PBEsol+SOC run on ThSi [Pnma] finished: r.m.s. band velocity at the Fermi level = 0.28 ×10⁶ m/s, Allen–Dynes logarithmically averaged phonon energy = 15 meV, α²F(ω)/ω-weighted RMS phonon energy = 21 meV, Eliashberg function moment 2∫ω α²F(ω) dω = 200 meV², phonon energy at which the cumulative electron-phonon coupling λ(ω) reaches half its total = 12 meV, maximum phonon energy = 35 meV
r2SCAN run on tetragonal PdGa5 [No. 140] finished: r.m.s. band velocity at the Fermi level = 0.93 ×10⁶ m/s, Allen–Dynes logarithmically averaged phonon energy = 10 meV, α²F(ω)/ω-weighted RMS phonon energy = 13 meV, Eliashberg function moment 2∫ω α²F(ω) dω = 87 meV², phonon energy at which the cumulative electron-phonon coupling λ(ω) reaches half its total = 10 meV, maximum phonon energy = 34 meV
r2SCAN run on tetragonal Ag3Sn [No. 139] finished: r.m.s. band velocity at the Fermi level = 1.06 ×10⁶ m/s, Allen–Dynes logarithmically averaged phonon energy = 8.1 meV, α²F(ω)/ω-weighted RMS phonon energy = 9.9 meV, Eliashberg function moment 2∫ω α²F(ω) dω = 43 meV², phonon energy at which the cumulative electron-phonon coupling λ(ω) reaches half its total = 8.7 meV, maximum phonon energy = 18 meV